Calculated properties

rutile TiO2 [P42/mnm]
functional: SevenNet-0 (machine-learned potential)
unit cell volume: 64.21 Å³
number of atoms in the cell: 6